r2SCAN predicts that the (110) surface of CuZn3O(PO4)2 (C2/m) (ending in O over O) has an empty surface states below conduction bottom of 0.64 eV and a tensile surface stress averaged over directions of 0.6 N/m.